Computed values

With r²SCAN+rVV10, we obtain for Rb2Li2ZrSe4 in C2/m an E_hull of 0.0 meV atom⁻¹, a cohesive energy (E_coh) of 3.95 eV/atom and a ρ of 4.31 g/cm³.

With r²SCAN with HSE06 band edges, we obtain for H in an interstitial position in hexagonal La2O3 in P-3m1 (remark: further charges may be stable) a trap level Et − Ev (+/-) of 3.21 eV and a trap depth Ec − Et (+/-) of 2.08 eV.

With r²SCAN+SOC, we obtain for Cd2SnPbAs4 in I-42m a computed bandgap energy of 0.00 eV.

Calculations on FeMnSi2O6 in C2/c (at 600 K) with r²SCAN+U yield a κL of 2.7 W m⁻¹ K⁻¹, a κL (isotopically pure) of 2.7 W m⁻¹ K⁻¹, a phonon thermal conductivity for a grain size of 100 nm of 2.4 W m⁻¹ K⁻¹, a lattice contribution to the thermal diffusivity of 0.86 mm²/s, an isochoric heat capacity Cv of 3.17 MJ/(m³ K) and a Cv-weighted anharmonic phonon linewidth as % of frequency of 4.9.